First-principles data

- Li3Sc2VO6 (P-1): r2SCAN+U magnetic moment 0.00 μB/formula unit
- Be1 Cd1 S4 Si1 (No. 82): r2SCAN+rVV10 magnetic moment 0.00 μB/formula unit
- A15 Nb3Ir: r2SCAN+D4 magnetic moment 0.00 μB/formula unit
- Nb3 S4 Se4 Ti1 (No. 156): r2SCAN+D3(BJ) (remark: doubtful; another spin order may be lower) magnetic moment 2.54 μB/formula unit
- Ge8 Os1 Rh15 (No. 6): DFT-LDA magnetic moment 0.00 μB/formula unit
- O13 P3 W2 (No. 2): r2SCAN+U magnetic moment 1.00 μB/formula unit
- Fe2 Ge1 Si1 (No. 4): r²SCAN (remark: other calculations of this phase find no net moment) magnetic moment 2.60 μB/formula unit
- Sc2W4Si3C3 (C2/m): r²SCAN magnetic moment 0.00 μB/formula unit
- S3 V1 (No. 11): r2SCAN+rVV10 magnetic moment 0.00 μB/formula unit
- Bi2 Co1 Mn1 O6 (No. 15): r2SCAN+U magnetic moment 6.0 μB/formula unit
- O3 Sr1 V1 (No. 11): HSE magnetic moment 1.0 μB/formula unit
- Mo6 Sr1 Te6 (No. 174): r²SCAN magnetic moment 0.00 μB/formula unit